Formula; Symmetry; Case; Functional; Electron IMFP at 5 eV (G0W0) [nm]
orthorhombic PdNi2S4; Imma; start: r²SCAN; G0W0@r²SCAN; 2.2